r2SCAN meta-GGA predicts that Cd2 Pd2 Pt1 Se8 (space group C2/m) has a mean first-shell distance at the Se site of 2.609 Å.